formula; symmetry; method; result
ZrPtPdZn; F-43m; rSCAN; "unit cell volume 262.5 Å³; number of formula units Z 4; volume per atom 16.41 Å³"
InCu3O2; R-3m; GGA-PBE; "volume of the unit cell (hexagonal axes) 299.7 Å³; number of atoms in the cell 18"
ice IX (H2O); -; r2SCAN meta-GGA; volume of the conventional unit cell (Z = 12) 293.0 Å³
B3N2As; I-4m2; GGA-PBEsol; "unit cell volume 97.39 Å³; number of atoms in the cell 12"